tetragonal O₄PtSn in I4₁md, hole transport by HSE06 + spin-orbit coupling => Seebeck coefficient α for a doping density of 1e+18/cm³ at 600 K 792 μV/K, Seebeck coefficient α for a doping density of 1e+19/cm³ at 600 K 594 μV/K, Seebeck coefficient α for a doping density of 1e+20/cm³ at 600 K 396 μV/K, Seebeck coefficient α for a doping density of 1e+21/cm³ at 600 K 200 μV/K
Cu3Au-type Pt₃Zr, free carriers (electrons) by HSE06 + spin-orbit coupling => Seebeck coefficient α for a doping density of 1e+18/cm³ at 600 K -6 μV/K, Seebeck coefficient α for a doping density of 1e+19/cm³ at 600 K -6 μV/K, Seebeck coefficient α for a doping density of 1e+20/cm³ at 600 K -9 μV/K, Seebeck coefficient α for a doping density of 1e+21/cm³ at 600 K -24 μV/K
monoclinic PtSe₄Sn in C2/m, free carriers (electrons) by HSE06 + spin-orbit coupling => Seebeck coefficient α for a doping density of 1e+18/cm³ at 600 K -669 μV/K, Seebeck coefficient α for a doping density of 1e+19/cm³ at 600 K -472 μV/K, Seebeck coefficient α for a doping density of 1e+20/cm³ at 600 K -285 μV/K, Seebeck coefficient α for a doping density of 1e+21/cm³ at 600 K -131 μV/K
Pt5PbSi in P4/mmm, holes by HSE06 + spin-orbit coupling => Seebeck coefficient α for a doping density of 1e+18/cm³ at 600 K 1 μV/K, Seebeck coefficient α for a doping density of 1e+19/cm³ at 600 K 1 μV/K, Seebeck coefficient α for a doping density of 1e+20/cm³ at 600 K 1 μV/K, Seebeck coefficient α for a doping density of 1e+21/cm³ at 600 K 6 μV/K
monoclinic lithium scandium pyrophosphate in P2₁, free carriers (electrons) by r²SCAN + spin-orbit coupling (remark: The electrons are so heavy that they may hop rather than move in bands, which the calculation assumes) => Seebeck coefficient α for a doping density of 1e+18/cm³ at 600 K -761 μV/K, Seebeck coefficient α for a doping density of 1e+19/cm³ at 600 K -562 μV/K, Seebeck coefficient α for a doping density of 1e+20/cm³ at 600 K -365 μV/K, Seebeck coefficient α for a doping density of 1e+21/cm³ at 600 K -171 μV/K
SrGa4O7 in C2/c, holes by r²SCAN + spin-orbit coupling => Seebeck coefficient α for a doping density of 1e+18/cm³ at 600 K 724 μV/K, Seebeck coefficient α for a doping density of 1e+19/cm³ at 600 K 525 μV/K, Seebeck coefficient α for a doping density of 1e+20/cm³ at 600 K 326 μV/K, Seebeck coefficient α for a doping density of 1e+21/cm³ at 600 K 115 μV/K
monoclinic BaO₁₃S₄ in C2/c, free carriers (electrons) by r²SCAN + spin-orbit coupling => Seebeck coefficient α for a doping density of 1e+18/cm³ at 600 K -562 μV/K, Seebeck coefficient α for a doping density of 1e+19/cm³ at 600 K -364 μV/K, Seebeck coefficient α for a doping density of 1e+20/cm³ at 600 K -178 μV/K, Seebeck coefficient α for a doping density of 1e+21/cm³ at 600 K -41 μV/K
Ag2GeF6 in P21/c, holes by HSE06 + spin-orbit coupling (remark: The holes are so heavy that they may hop rather than move in bands, which the calculation assumes) => Seebeck coefficient α for a doping density of 1e+18/cm³ at 600 K 886 μV/K, Seebeck coefficient α for a doping density of 1e+19/cm³ at 600 K 688 μV/K, Seebeck coefficient α for a doping density of 1e+20/cm³ at 600 K 489 μV/K, Seebeck coefficient α for a doping density of 1e+21/cm³ at 600 K 292 μV/K
cubic InIrLi₂ in F4̄3m, free carriers (electrons) by HSE06 + spin-orbit coupling => Seebeck coefficient α for a doping density of 1e+18/cm³ at 600 K -8 μV/K, Seebeck coefficient α for a doping density of 1e+19/cm³ at 600 K -8 μV/K, Seebeck coefficient α for a doping density of 1e+20/cm³ at 600 K -8 μV/K, Seebeck coefficient α for a doping density of 1e+21/cm³ at 600 K -7 μV/K
triclinic Ba₃Nb₂O₁₈P₄ in P1̄, free carriers (electrons) by HSE06 + spin-orbit coupling (remark: The electrons are so heavy that they may hop rather than move in bands, which the calculation assumes) => Seebeck coefficient α for a doping density of 1e+18/cm³ at 600 K -776 μV/K, Seebeck coefficient α for a doping density of 1e+19/cm³ at 600 K -577 μV/K, Seebeck coefficient α for a doping density of 1e+20/cm³ at 600 K -378 μV/K, Seebeck coefficient α for a doping density of 1e+21/cm³ at 600 K -171 μV/K
rhombohedral silicon oxide phosphate in R3̄, hole transport by r²SCAN + spin-orbit coupling (remark: The holes are so heavy that they may hop rather than move in bands, which the calculation assumes) => Seebeck coefficient α for a doping density of 1e+18/cm³ at 600 K 785 μV/K, Seebeck coefficient α for a doping density of 1e+19/cm³ at 600 K 587 μV/K, Seebeck coefficient α for a doping density of 1e+20/cm³ at 600 K 388 μV/K, Seebeck coefficient α for a doping density of 1e+21/cm³ at 600 K 187 μV/K
tetragonal ordered Ba₀.₅Sr₀.₅O in P4/mmm, hole transport by HSE06 + spin-orbit coupling => Seebeck coefficient α for a doping density of 1e+18/cm³ at 600 K 684 μV/K, Seebeck coefficient α for a doping density of 1e+19/cm³ at 600 K 486 μV/K, Seebeck coefficient α for a doping density of 1e+20/cm³ at 600 K 294 μV/K, Seebeck coefficient α for a doping density of 1e+21/cm³ at 600 K 137 μV/K
TlPt2S3 in P-3m1, electrons by HSE06 + spin-orbit coupling => Seebeck coefficient α for a doping density of 1e+18/cm³ at 600 K -679 μV/K, Seebeck coefficient α for a doping density of 1e+19/cm³ at 600 K -480 μV/K, Seebeck coefficient α for a doping density of 1e+20/cm³ at 600 K -285 μV/K, Seebeck coefficient α for a doping density of 1e+21/cm³ at 600 K -106 μV/K
monoclinic O₆Sc₃Y in P2₁/m, free carriers (electrons) by r²SCAN + spin-orbit coupling => Seebeck coefficient α for a doping density of 1e+18/cm³ at 600 K -595 μV/K, Seebeck coefficient α for a doping density of 1e+19/cm³ at 600 K -398 μV/K, Seebeck coefficient α for a doping density of 1e+20/cm³ at 600 K -207 μV/K, Seebeck coefficient α for a doping density of 1e+21/cm³ at 600 K -49 μV/K
RbHoSe2 in R-3m, electrons by HSE06 => Seebeck coefficient α for a doping density of 1e+18/cm³ at 600 K -615 μV/K, Seebeck coefficient α for a doping density of 1e+19/cm³ at 600 K -417 μV/K, Seebeck coefficient α for a doping density of 1e+20/cm³ at 600 K -226 μV/K, Seebeck coefficient α for a doping density of 1e+21/cm³ at 600 K -77 μV/K
rhombohedral perovskite potassium niobate, free carriers (electrons) by r²SCAN + spin-orbit coupling => Seebeck coefficient α for a doping density of 1e+18/cm³ at 600 K -711 μV/K, Seebeck coefficient α for a doping density of 1e+19/cm³ at 600 K -513 μV/K, Seebeck coefficient α for a doping density of 1e+20/cm³ at 600 K -320 μV/K, Seebeck coefficient α for a doping density of 1e+21/cm³ at 600 K -152 μV/K
cubic Ca₆O₈Zr in Fm3̄m, free carriers (electrons) by HSE06 + spin-orbit coupling => Seebeck coefficient α for a doping density of 1e+18/cm³ at 600 K -650 μV/K, Seebeck coefficient α for a doping density of 1e+19/cm³ at 600 K -452 μV/K, Seebeck coefficient α for a doping density of 1e+20/cm³ at 600 K -258 μV/K, Seebeck coefficient α for a doping density of 1e+21/cm³ at 600 K -95 μV/K
Mg2Si in Pnma, holes by r²SCAN + spin-orbit coupling (remark: The undoped crystal's own electrons and holes change the coefficient by 10 μV/K or more up to 10²¹ per cm³ at 300 K, up to 10²¹ at 600 K and up to 10²¹ at 900 K, and the second set's often at heavier doping and lower temperature too. Those values hang on the overlap, and on giving electrons and holes the same relaxation time. r2SCAN can close a real gap) => Seebeck coefficient α for a doping density of 1e+18/cm³ at 600 K 10 μV/K, Seebeck coefficient α for a doping density of 1e+19/cm³ at 600 K 10 μV/K, Seebeck coefficient α for a doping density of 1e+20/cm³ at 600 K 13 μV/K, Seebeck coefficient α for a doping density of 1e+21/cm³ at 600 K 28 μV/K
tetragonal KMgP in P4/nmm, free carriers (electrons) by r²SCAN + spin-orbit coupling => Seebeck coefficient α for a doping density of 1e+18/cm³ at 600 K -411 μV/K, Seebeck coefficient α for a doping density of 1e+19/cm³ at 600 K -224 μV/K, Seebeck coefficient α for a doping density of 1e+20/cm³ at 600 K -107 μV/K
tetragonal samarium arsenate in I4₁/a, hole transport by r²SCAN + spin-orbit coupling => Seebeck coefficient α for a doping density of 1e+18/cm³ at 600 K 842 μV/K, Seebeck coefficient α for a doping density of 1e+19/cm³ at 600 K 644 μV/K, Seebeck coefficient α for a doping density of 1e+20/cm³ at 600 K 446 μV/K, Seebeck coefficient α for a doping density of 1e+21/cm³ at 600 K 251 μV/K
NiHf2S4 in Cm, electrons by r²SCAN + spin-orbit coupling (remark: The undoped crystal's own electrons and holes change the coefficient by 10 μV/K or more up to 10¹⁸ per cm³ at 300 K, up to 10¹⁹ at 600 K and up to 10²⁰ at 900 K, and the second set's often at heavier doping and lower temperature too. Those values hang on the gap, and on giving electrons and holes the same relaxation time. r2SCAN usually makes a gap too narrow. HSE06 gives these bands a gap of 0.88 eV) => Seebeck coefficient α for a doping density of 1e+18/cm³ at 600 K -62 μV/K, Seebeck coefficient α for a doping density of 1e+19/cm³ at 600 K -248 μV/K, Seebeck coefficient α for a doping density of 1e+20/cm³ at 600 K -285 μV/K, Seebeck coefficient α for a doping density of 1e+21/cm³ at 600 K -112 μV/K
triclinic K₂O₁₅Si₆Ti in P1̄, free carriers (electrons) by HSE06 + spin-orbit coupling (remark: The electrons are so heavy that they may hop rather than move in bands, which the calculation assumes) => Seebeck coefficient α for a doping density of 1e+18/cm³ at 600 K -798 μV/K, Seebeck coefficient α for a doping density of 1e+19/cm³ at 600 K -600 μV/K, Seebeck coefficient α for a doping density of 1e+20/cm³ at 600 K -401 μV/K, Seebeck coefficient α for a doping density of 1e+21/cm³ at 600 K -201 μV/K
cubic cadmium selenide in F4̄3m, hole transport by r²SCAN + spin-orbit coupling (remark: The undoped crystal's own electrons and holes change the coefficient by 10 μV/K or more up to 10¹⁸ per cm³ at 900 K, and the second set's often at heavier doping and lower temperature too. Those values hang on the gap, and on giving electrons and holes the same relaxation time. r2SCAN usually makes a gap too narrow. HSE06 gives these bands a gap of 1.39 eV) => Seebeck coefficient α for a doping density of 1e+18/cm³ at 600 K 612 μV/K, Seebeck coefficient α for a doping density of 1e+19/cm³ at 600 K 414 μV/K, Seebeck coefficient α for a doping density of 1e+20/cm³ at 600 K 227 μV/K, Seebeck coefficient α for a doping density of 1e+21/cm³ at 600 K 97 μV/K
monoclinic Ca₂MoO₆Zn in P2₁/c, hole transport by HSE06 + spin-orbit coupling => Seebeck coefficient α for a doping density of 1e+18/cm³ at 600 K 845 μV/K, Seebeck coefficient α for a doping density of 1e+19/cm³ at 600 K 647 μV/K, Seebeck coefficient α for a doping density of 1e+20/cm³ at 600 K 449 μV/K, Seebeck coefficient α for a doping density of 1e+21/cm³ at 600 K 253 μV/K
orthorhombic AlNOZn in Pca2₁, free carriers (electrons) by r²SCAN + spin-orbit coupling => Seebeck coefficient α for a doping density of 1e+18/cm³ at 600 K -434 μV/K, Seebeck coefficient α for a doping density of 1e+19/cm³ at 600 K -241 μV/K, Seebeck coefficient α for a doping density of 1e+20/cm³ at 600 K -87 μV/K
zirconium nickel tin half-Heusler, free carriers (electrons) by HSE06 + spin-orbit coupling => Seebeck coefficient α for a doping density of 1e+18/cm³ at 600 K -454 μV/K, Seebeck coefficient α for a doping density of 1e+19/cm³ at 600 K -410 μV/K, Seebeck coefficient α for a doping density of 1e+20/cm³ at 600 K -221 μV/K, Seebeck coefficient α for a doping density of 1e+21/cm³ at 600 K -73 μV/K
orthorhombic KNaSe in Pnma, hole transport by HSE06 + spin-orbit coupling => Seebeck coefficient α for a doping density of 1e+18/cm³ at 600 K 701 μV/K, Seebeck coefficient α for a doping density of 1e+19/cm³ at 600 K 503 μV/K, Seebeck coefficient α for a doping density of 1e+20/cm³ at 600 K 308 μV/K, Seebeck coefficient α for a doping density of 1e+21/cm³ at 600 K 130 μV/K
melilite-type Be₂GeO₇Y₂, free carriers (electrons) by r²SCAN + spin-orbit coupling => Seebeck coefficient α for a doping density of 1e+18/cm³ at 600 K -506 μV/K, Seebeck coefficient α for a doping density of 1e+19/cm³ at 600 K -310 μV/K, Seebeck coefficient α for a doping density of 1e+20/cm³ at 600 K -133 μV/K, Seebeck coefficient α for a doping density of 1e+21/cm³ at 600 K -28 μV/K
rhombohedral BiMg₂O₆Sc in R3, hole transport by HSE06 + spin-orbit coupling => Seebeck coefficient α for a doping density of 1e+18/cm³ at 600 K 860 μV/K, Seebeck coefficient α for a doping density of 1e+19/cm³ at 600 K 662 μV/K, Seebeck coefficient α for a doping density of 1e+20/cm³ at 600 K 464 μV/K, Seebeck coefficient α for a doping density of 1e+21/cm³ at 600 K 267 μV/K
Ga2Al4O9 in P-3c1, electrons by r²SCAN + spin-orbit coupling => Seebeck coefficient α for a doping density of 1e+18/cm³ at 600 K -459 μV/K, Seebeck coefficient α for a doping density of 1e+19/cm³ at 600 K -265 μV/K, Seebeck coefficient α for a doping density of 1e+20/cm³ at 600 K -103 μV/K
trigonal InLaO₆W in P3̄1c, free carriers (electrons) by HSE06 + spin-orbit coupling => Seebeck coefficient α for a doping density of 1e+18/cm³ at 600 K -589 μV/K, Seebeck coefficient α for a doping density of 1e+19/cm³ at 600 K -392 μV/K, Seebeck coefficient α for a doping density of 1e+20/cm³ at 600 K -207 μV/K, Seebeck coefficient α for a doping density of 1e+21/cm³ at 600 K -82 μV/K
Cu3NbSe3S in R3m, holes by r²SCAN + spin-orbit coupling => Seebeck coefficient α for a doping density of 1e+18/cm³ at 600 K 667 μV/K, Seebeck coefficient α for a doping density of 1e+19/cm³ at 600 K 470 μV/K, Seebeck coefficient α for a doping density of 1e+20/cm³ at 600 K 281 μV/K, Seebeck coefficient α for a doping density of 1e+21/cm³ at 600 K 122 μV/K